First-principles data

When Al<sub>4</sub>Ti (C2/m) is calculated with DFT-LDA, the unit cell volume is 153.1 Å³ and the number of atoms in the cell is 10.